{"formula": "C11b TaNi2 (110)/hexagonal Si3N4 (0001) contact", "xc": "r2SCAN+rVV10 with HSE06 band edges", "remark": "this method failed a lab check: a barrier's change between two metals on one substrate", "electron barrier [eV]": 4.16, "hole barrier [eV]": 1.63}
{"formula": "half-Heusler MnIrSb", "xc": "r²SCAN", "magnetisation [T]": 0.70, "spin polarisation at Fermi level [%]": 17, "experiment": "saturation moment per atom = 1.27 μB (C1_b half-Heusler)"}
{"formula": "ordered Hf0.5Zr0.5H2S2", "sg": "C2/m, #12", "xc": "r2SCAN+D3(BJ)", "remark": "doubtful", "hole mass (harmonic mean over directions) [m_e]": 0.412}
{"formula": "Ba(PF6)2 (barium hexafluorophosphate)", "sg": "P1, #1", "xc": "r2SCAN+rVV10", "mean Bader charge (Ba) [e]": 1.79, "mean Bader charge (P) [e]": 3.99, "mean Bader charge (F) [e]": -0.81}
{"formula": "Ba2Pt9Ga16", "sg": "Immm, #71", "xc": "r²SCAN", "electrons per atom (filled shells, Ga 4p)": 2.1, "band centre from the Fermi level (filled shells, Ga 4p) [eV]": -4.01}
{"formula": "TaO (tantalum monoxide)", "sg": "R-3m, #166", "case": "at p = 8 GPa", "xc": "LDA", "lowest optical phonon at the zone centre (negative if imaginary) [cm⁻¹]": 226.2}
{"formula": "ordered In0.5Al0.5N", "sg": "Pmn2_1, #31", "xc": "HSE06", "calculated smallest direct gap [eV]": 2.212, "experiment": "In0.5Al0.5N (alloy, wurtzite, P63mc): optical gap = 2.56 eV (film, sputtered on sapphire, degenerate n-type 10^20-10^21 cm-3, Burstein-Moss shifted)"}
{"formula": "Mn7Pd9", "sg": "I4/mmm, #139", "case": "temp. 600 K", "xc": "r²SCAN", "frequency below which heat is carried in 100 nm grains (50%) [cm-1]": 76, "frequency below which heat is carried in 100 nm grains (90%) [cm-1]": 142}
{"formula": "Y5AuZn2", "sg": "I4/mcm, #140", "xc": "r²SCAN", "nearest neighbours (Zn–Zn) [Å]": 2.48, "nearest neighbours (Y–Zn) [Å]": 2.91, "nearest neighbours (Y–Au) [Å]": 3.11}
{"formula": "W2Rh3Ir3", "sg": "Pm, #6", "xc": "r²SCAN", "states at the Fermi level per eV per atom of its element (W 5d)": 0.49, "states at the Fermi level per eV per atom of its element (Rh 4d)": 0.69, "states at the Fermi level per eV per atom of its element (Ir 5d)": 0.59}
{"formula": "1T-zirconium diselenide", "case": "N_Se center", "xc": "HSE06", "transition level above valence band (0/-1) [eV]": 0.00, "transition level below conduction band (0/-1) [eV]": 0.96}
{"formula": "NaLiHgO2", "sg": "P3m1, #156", "xc": "r²SCAN", "hole mass (in the ab plane) [m_e]": 3.9, "hole mass (along c) [m_e]": 8.3}